| formula | symmetry | functional | remark | result |
|---|---|---|---|---|
| Fe2Al2Si | I4/mmm | PBEsol | - | magnetic moment 0.00 μB/formula unit |
| In5Bi3 | I4/mcm | r2SCAN+rVV10 | - | total magnetic moment per formula unit 0.00 Bohr magnetons |
| quaternary Heusler MnCoNiSn | - | rVV10 | - | net magnetic moment 4.99 μB/formula unit |
| Sr(N3)2 | Fddd | r2SCAN+rVV10 | - | M_tot 0.00 μB per formula unit |
| Mn3Ge2 | R-3m | SCAN+rVV10 | other calculations of this phase find no net moment | net moment per formula unit 7.94 μB |
| KNi2Sb2 | I4/mmm | r2SCAN+rVV10 | - | net magnetic moment 0.00 μB per formula unit |
| CF-type monocalcium aluminate | - | r2SCAN+rVV10 | - | net moment 0.00 μB/formula unit |
| Ba2GdO3F | P4/nmm | r2SCAN | - | M_tot 0.00 μB per formula unit |
| V3MnFe2 | Cmmm | r2SCAN | - | magnetic moment 1.83 μB/formula unit |
| Zn2Ge2As3P | C2 | r2SCAN | - | net magnetic moment 0.00 μB per formula unit |
| HgBiSb | C2/m | r2SCAN+rVV10 | - | total magnetic moment per formula unit 0.00 μB |
| Cu2CdSnSeS3 | Cm | r2SCANh | - | magnetic moment per formula unit 0.00 μB |